r²SCAN+rVV10 gives CaI2 (P-3m1) (at a temperature of 300 K) a cubic anharmonicity of the forces at classical thermal amplitudes as a percentage of the harmonic term of 25, a % of heat-carrying phonon scattering from 4ph processes of 17 and a percentage of κ_lat carried by phonon coherences of 2.
r2SCAN predicts that CaLa2TiO6 (P2_1/c) (at a temperature of 300 K) has a cubic anharmonicity of the forces at classical thermal amplitudes as a percentage of the harmonic term of 14, a % of heat-carrying phonon scattering from 4ph processes of 10 and a percentage of κ_lat carried by phonon coherences of 17.
r²SCAN+U predicts that angelellite (Fe4O3(AsO4)2) (at a temperature of 600 K) has a cubic anharmonicity of the forces at classical thermal amplitudes as a percentage of the harmonic term of 22, a % of heat-carrying phonon scattering from 4ph processes of 10 and a percentage of κ_lat carried by phonon coherences of 20.
r2SCAN gives Ga2Al2GeO8 (C2/m) (at a temperature of 600 K) a cubic anharmonicity of the forces at classical thermal amplitudes as a percentage of the harmonic term of 18, a % of heat-carrying phonon scattering from 4ph processes of 6 and a percentage of κ_lat carried by phonon coherences of 6.
r²SCAN+U gives CoGaAlO4 (P4_1) (at a temperature of 600 K) a cubic anharmonicity of the forces at classical thermal amplitudes as a percentage of the harmonic term of 20, a % of heat-carrying phonon scattering from 4ph processes of 5 and a percentage of κ_lat carried by phonon coherences of 7.
r2SCAN gives AgCrSnSe4 (Imma) (at a temperature of 300 K) a cubic anharmonicity of the forces at classical thermal amplitudes as a percentage of the harmonic term of 19, a % of heat-carrying phonon scattering from 4ph processes of 9 and a percentage of κ_lat carried by phonon coherences of 5.
r2SCAN gives CdAsP (I2_12_12_1) (at a temperature of 600 K) a cubic anharmonicity of the forces at classical thermal amplitudes as a percentage of the harmonic term of 24, a % of heat-carrying phonon scattering from 4ph processes of 14 and a percentage of κ_lat carried by phonon coherences of 6.
r²SCAN+rVV10 predicts that Ba2Ca2BiPO (I4mm) (at a temperature of 600 K) has a cubic anharmonicity of the forces at classical thermal amplitudes as a percentage of the harmonic term of 23, a % of heat-carrying phonon scattering from 4ph processes of 18 and a percentage of κ_lat carried by phonon coherences of 13.
r²SCAN+rVV10 gives Cs2PdCl4 (P4/mmm) (at a temperature of 300 K) a cubic anharmonicity of the forces at classical thermal amplitudes as a percentage of the harmonic term of 25, a % of heat-carrying phonon scattering from 4ph processes of 14 and a percentage of κ_lat carried by phonon coherences of 11.
r2SCAN gives Ti7TaN8 (Fm-3m) (at a temperature of 600 K) a cubic anharmonicity of the forces at classical thermal amplitudes as a percentage of the harmonic term of 20 and a % of heat-carrying phonon scattering from 4ph processes of 30.
r²SCAN+rVV10 gives MgInSb (Pnma) (at a temperature of 300 K) a cubic anharmonicity of the forces at classical thermal amplitudes as a percentage of the harmonic term of 28, a % of heat-carrying phonon scattering from 4ph processes of 21 and a percentage of κ_lat carried by phonon coherences of 22.
r²SCAN+U+rVV10 predicts that CoZrBr6 (C2/c) (at 300 K) has a cubic anharmonicity of the forces at classical thermal amplitudes as a percentage of the harmonic term of 21, a % of heat-carrying phonon scattering from 4ph processes of 11 and a percentage of κ_lat carried by phonon coherences of 13.
r²SCAN+rVV10 gives SiTe2 (I-42d) (at 600 K) a cubic anharmonicity of the forces at classical thermal amplitudes as a percentage of the harmonic term of 24, a % of heat-carrying phonon scattering from 4ph processes of 16 and a percentage of κ_lat carried by phonon coherences of 5.
r2SCAN predicts that danburite (CaSi2B2O8) (at a temperature of 600 K) has a cubic anharmonicity of the forces at classical thermal amplitudes as a percentage of the harmonic term of 17, a % of heat-carrying phonon scattering from 4ph processes of 12 and a percentage of κ_lat carried by phonon coherences of 27.
r2SCAN predicts that Al2TeO6 (P4_2/mnm) (at a temperature of 600 K) has a cubic anharmonicity of the forces at classical thermal amplitudes as a percentage of the harmonic term of 16, a % of heat-carrying phonon scattering from 4ph processes of 4 and a percentage of κ_lat carried by phonon coherences of 5.
r2SCAN predicts that Sr2PdSn2O8 (C2/m) (at a temperature of 300 K) has a cubic anharmonicity of the forces at classical thermal amplitudes as a percentage of the harmonic term of 15, a % of heat-carrying phonon scattering from 4ph processes of 3 and a percentage of κ_lat carried by phonon coherences of 2.